Calculated properties

* BaLa2GeN4 in Cmcm, #63: r²SCAN electrons per atom (filled shells, Ge 4s) 1.0, band centre from the valence band top (filled shells, Ge 4s) -9.88 eV, electrons per atom (filled shells, Ge 4p) 1.3, band centre from the valence band top (filled shells, Ge 4p) -3.58 eV, electrons per atom (filled shells, N 2p) 4.1, band centre from the valence band top (filled shells, N 2p) -1.71 eV
* Y2MgIrO6 (yttrium magnesium iridium oxide) in P2_1/c, #14: r²SCAN rms displacement along one axis at 0 K (Y) 0.036 Å, rms displacement along one axis at 0 K (Mg) 0.047 Å, rms displacement along one axis at 0 K (Ir) 0.025 Å, rms displacement along one axis at 0 K (O) 0.055 Å
* K3Fe2H9 (potassium iron hydride) in P6_3/mmc, #194: r²SCAN volume 13.4 Å³ per atom
* MnMoN2 (manganese molybdenum nitride) in Pbcm, #57: r²SCAN (remark: without LO-TO splitting) highest zone-center phonon 679 cm⁻¹